Simulation summary

[DFT (r2SCAN)] Fe2P-type Ni₂P: ΔEf = -0.49 eV/atom [experiment: formation enthalpy = -44 kcal/mol (298 K)]
[r2SCAN+rVV10] BaAu₂Br₈ [I422, No. 97]: ΔEf = -0.80 eV/atom
[DFT (r2SCAN)] LiBr [P6₃/mmc, No. 194]: ΔEf = -1.73 eV/atom [experiment: LiBr (NaCl type, Fm-3m): formation enthalpy = -83.9 kcal/mol (298 K)]
[DFT (r2SCAN)] LaScFe₂Ge₂C [Cm, No. 8]: ΔEf = -0.46 eV/atom
[DFT (r2SCAN)] Hf₂ZnN [P6₃/mmc, No. 194]: ΔEf = -1.04 eV/atom
[r2SCAN+rVV10] GaSe₁₋ₓSₓ (x = 0.625) [P6₃/mmc, No. 194], statistically disordered mixed crystal: ΔEf = -0.73 eV/atom
[DFT (r2SCAN)] LiCd₃PS₆ [Cc, No. 9]: ΔEf = -0.78 eV/atom
[hybrid DFT (HSE06)] Cu2CoSnS4 [I-42m]: ΔEf = -0.57 eV/atom
[r2SCAN+rVV10] Na₂TiSb₂Se₆ [C2/m, No. 12]: ΔEf = -0.88 eV/atom
[hybrid DFT (HSE06)] SrLaZn₂Si₂ [P3̄m1, No. 164] (remark: doubtful: it includes the strain energy of another functional's geometry): ΔEf = -0.58 eV/atom
[r2SCAN+rVV10] MgCd4Se5 [R3m]: ΔEf = -0.87 eV/atom
[r2SCAN+rVV10] MnTiTe2 [Pc]: ΔEf = -0.53 eV/atom
[DFT (r2SCAN)] Sr₂YTaO₆ [I4/m, No. 87]: ΔEf = -3.45 eV/atom
[rVV10] Re₂S₂SeTe [Pm, No. 6]: ΔEf = -0.23 eV/atom
[DFT (r2SCAN)] Sc₆Zn₂Al [Immm, No. 71]: ΔEf = -0.26 eV/atom
[DFT-LDA] Ge₄S₂SeTe [Cm, No. 8]: ΔEf = -0.22 eV/atom